Calculated properties

Calculations on Na3BSeS2 (C2/c, no. 15) with r2SCAN meta-GGA yield a unit-cell volume of 604.1 Å³ and a number of formula units Z of 4. With r2SCAN meta-GGA, we obtain for Ti4CrN4 (I4/m, no. 87) a unit cell volume (Z = 2) of 184.2 Å³. With DFT (PBEsol), we obtain for Ag3AsO3 (R3c, no. 161) a unit cell volume (hexagonal axes) of 579.5 Å³, a number of atoms in the cell of 42 and a volume per atom of 13.80 Å³. With rMS-RPBEl, we obtain for ScHf3Zr2 (P-62m) a conventional cell volume (Z = 1) of 137.1 Å³.